[HSE06 + spin-orbit coupling] defect chalcopyrite CdAl2S4 in I-4, holes: absolute Seebeck coefficient S(T = 300 K) at doping level N = 1e+18 cm⁻³ = 778 μV K⁻¹, absolute Seebeck coefficient S(T = 300 K) at doping level N = 1e+19 cm⁻³ = 579 μV K⁻¹, absolute Seebeck coefficient S(T = 300 K) at doping level N = 1e+20 cm⁻³ = 382 μV K⁻¹, absolute Seebeck coefficient S(T = 300 K) at doping level N = 1e+21 cm⁻³ = 189 μV K⁻¹
[HSE06 + spin-orbit coupling] B1 strontium selenide, CB electrons: absolute Seebeck coefficient S(T = 300 K) at doping level N = 1e+18 cm⁻³ = -486 μV K⁻¹, absolute Seebeck coefficient S(T = 300 K) at doping level N = 1e+19 cm⁻³ = -291 μV K⁻¹, absolute Seebeck coefficient S(T = 300 K) at doping level N = 1e+20 cm⁻³ = -118 μV K⁻¹, absolute Seebeck coefficient S(T = 300 K) at doping level N = 1e+21 cm⁻³ = -29 μV K⁻¹
[HSE06 + spin-orbit coupling] V2O5 in Cmcm, holes: absolute Seebeck coefficient S(T = 300 K) at doping level N = 1e+18 cm⁻³ = 797 μV K⁻¹, absolute Seebeck coefficient S(T = 300 K) at doping level N = 1e+19 cm⁻³ = 598 μV K⁻¹, absolute Seebeck coefficient S(T = 300 K) at doping level N = 1e+20 cm⁻³ = 400 μV K⁻¹, absolute Seebeck coefficient S(T = 300 K) at doping level N = 1e+21 cm⁻³ = 207 μV K⁻¹
[r2SCAN + spin-orbit coupling] alpha-rhombohedral boron, CB electrons: absolute Seebeck coefficient S(T = 300 K) at doping level N = 1e+18 cm⁻³ = -647 μV K⁻¹, absolute Seebeck coefficient S(T = 300 K) at doping level N = 1e+19 cm⁻³ = -449 μV K⁻¹, absolute Seebeck coefficient S(T = 300 K) at doping level N = 1e+20 cm⁻³ = -257 μV K⁻¹, absolute Seebeck coefficient S(T = 300 K) at doping level N = 1e+21 cm⁻³ = -93 μV K⁻¹
[HSE06 + spin-orbit coupling] zinc molybdenum nitride (ZnMoN2) in P63mc, #186, CB electrons: absolute Seebeck coefficient S(T = 300 K) at doping level N = 1e+18 cm⁻³ = -532 μV K⁻¹, absolute Seebeck coefficient S(T = 300 K) at doping level N = 1e+19 cm⁻³ = -337 μV K⁻¹, absolute Seebeck coefficient S(T = 300 K) at doping level N = 1e+20 cm⁻³ = -160 μV K⁻¹, absolute Seebeck coefficient S(T = 300 K) at doping level N = 1e+21 cm⁻³ = -48 μV K⁻¹
[r2SCAN + spin-orbit coupling] trirutile magnesium tantalate, holes: absolute Seebeck coefficient S(T = 300 K) at doping level N = 1e+18 cm⁻³ = 579 μV K⁻¹, absolute Seebeck coefficient S(T = 300 K) at doping level N = 1e+19 cm⁻³ = 382 μV K⁻¹, absolute Seebeck coefficient S(T = 300 K) at doping level N = 1e+20 cm⁻³ = 193 μV K⁻¹, absolute Seebeck coefficient S(T = 300 K) at doping level N = 1e+21 cm⁻³ = 54 μV K⁻¹
[r2SCAN + spin-orbit coupling] cesium tetrafluoroaurate (CsAuF4) in Immm, #71, holes: absolute Seebeck coefficient S(T = 300 K) at doping level N = 1e+18 cm⁻³ = 685 μV K⁻¹, absolute Seebeck coefficient S(T = 300 K) at doping level N = 1e+19 cm⁻³ = 487 μV K⁻¹, absolute Seebeck coefficient S(T = 300 K) at doping level N = 1e+20 cm⁻³ = 288 μV K⁻¹, absolute Seebeck coefficient S(T = 300 K) at doping level N = 1e+21 cm⁻³ = 93 μV K⁻¹
[r2SCAN + spin-orbit coupling] Hf2TlC MAX phase, CB electrons (remark: The undoped crystal's own electrons and holes change the coefficient by 10 μV/K or more up to 10²¹ per cm³ at 300 K, up to 10²¹ at 600 K and up to 10²¹ at 900 K, and the second set's often at heavier doping and lower temperature too. Those values, of which some even have their sign reversed, hang on the overlap, and on giving electrons and holes the same relaxation time. r2SCAN can close a real gap. HSE06 gives these bands no gap): absolute Seebeck coefficient S(T = 300 K) at doping level N = 1e+18 cm⁻³ = 7 μV K⁻¹, absolute Seebeck coefficient S(T = 300 K) at doping level N = 1e+19 cm⁻³ = 7 μV K⁻¹, absolute Seebeck coefficient S(T = 300 K) at doping level N = 1e+20 cm⁻³ = 7 μV K⁻¹, absolute Seebeck coefficient S(T = 300 K) at doping level N = 1e+21 cm⁻³ = 4 μV K⁻¹
[r2SCAN + spin-orbit coupling] SrAg2V4O12 in P4/nbm, holes (remark: The holes are so heavy that they may hop rather than move in bands, which the calculation assumes): absolute Seebeck coefficient S(T = 300 K) at doping level N = 1e+18 cm⁻³ = 723 μV K⁻¹, absolute Seebeck coefficient S(T = 300 K) at doping level N = 1e+19 cm⁻³ = 525 μV K⁻¹, absolute Seebeck coefficient S(T = 300 K) at doping level N = 1e+20 cm⁻³ = 329 μV K⁻¹, absolute Seebeck coefficient S(T = 300 K) at doping level N = 1e+21 cm⁻³ = 142 μV K⁻¹
[HSE06 + spin-orbit coupling] LaTiAsO2 in Cmcm, #63, holes: absolute Seebeck coefficient S(T = 300 K) at doping level N = 1e+18 cm⁻³ = -1 μV K⁻¹, absolute Seebeck coefficient S(T = 300 K) at doping level N = 1e+19 cm⁻³ = 139 μV K⁻¹, absolute Seebeck coefficient S(T = 300 K) at doping level N = 1e+20 cm⁻³ = 44 μV K⁻¹
[HSE06 + spin-orbit coupling] LiMgPO4 in Pnma, electrons: absolute Seebeck coefficient S(T = 300 K) at doping level N = 1e+18 cm⁻³ = -406 μV K⁻¹, absolute Seebeck coefficient S(T = 300 K) at doping level N = 1e+19 cm⁻³ = -215 μV K⁻¹, absolute Seebeck coefficient S(T = 300 K) at doping level N = 1e+20 cm⁻³ = -69 μV K⁻¹
[r2SCAN + spin-orbit coupling] Ba2LaZn2TaO8 in P4/mmm, #123, holes (remark: The undoped crystal's own electrons and holes change the coefficient by 10 μV/K or more up to 10¹⁸ per cm³ at 300 K, up to 10¹⁹ at 600 K and up to 10²⁰ at 900 K, and the second set's often at heavier doping and lower temperature too. Those values, of which some even have their sign reversed, hang on the gap, and on giving electrons and holes the same relaxation time. r2SCAN usually makes a gap too narrow. HSE06 gives these bands a gap of 1.27 eV): absolute Seebeck coefficient S(T = 300 K) at doping level N = 1e+18 cm⁻³ = 397 μV K⁻¹, absolute Seebeck coefficient S(T = 300 K) at doping level N = 1e+19 cm⁻³ = 332 μV K⁻¹, absolute Seebeck coefficient S(T = 300 K) at doping level N = 1e+20 cm⁻³ = 151 μV K⁻¹, absolute Seebeck coefficient S(T = 300 K) at doping level N = 1e+21 cm⁻³ = 30 μV K⁻¹